Calculations on tetragonal Sc4Ag3Al (space group P4/mmm) with DFT (r2SCAN) (remark: metallic, and in good metals electrons carry most of the heat) yield a K/G of 2.39, a longitudinal speed of sound of 4.94 km s⁻¹, a shear wave velocity of 2.56 km s⁻¹, a Debye-averaged speed of sound of 2.87 km s⁻¹, a Debye temperature (Θ_D) of 315 K and a minimum lattice thermal conductivity of 0.76 W/(m K).
With r²SCAN+U, we obtain for cubic SrAg3Ni4O12 (space group Im-3) a G-modulus of 87.6 GPa, a Young's modulus of 225 GPa, a Poisson's ratio σ of 0.28, a D_calc of 6.85 g/cm3, a bulk modulus of 173 GPa and an A^U of 0.01.
Calculations on germanium on the silicon site in tetragonal TbFe2Si2 (space group I4/mmm) (sublattice concentration 1/10) with DFT (PBEsol) (remark: not the ground state) yield an average DOS within approximately ±0.4 eV of the Fermi level of 1.810 states/eV per atom, a spin polarisation in the vicinity of the Fermi level of -57.22 %, a total spin magnetic moment of the cell of 31.69 μ_B and a maximum atom-resolved spin moment of 5.963 μ_B.
Calculations on ZnPdO3 (space group R-3) with DFT (r2SCAN) yield a formation energy per atom of -0.94 eV per atom.